{"compound": "TlRbO", "space_group": "R3m", "method": "MS0", "hole effective mass (harmonic mean over directions) [m_0]": 2.155}
{"compound": "(100) CdCu2GeTe2S2 surface", "space_group": "C2", "method": "r2SCAN", "surface energy σ [J/m²]": 0.3}
{"compound": "Al6YCa", "space_group": "Pmm2", "method": "r2SCAN", "elastic modulus c44 [GPa]": 48.2, "elastic modulus c55 [GPa]": 46.3, "elastic modulus c66 [GPa]": 45.0}
{"compound": "HgCuSeCl", "space_group": "Pbam", "method": "r2SCAN", "splitting of the top two valence bands [eV]": 0.03}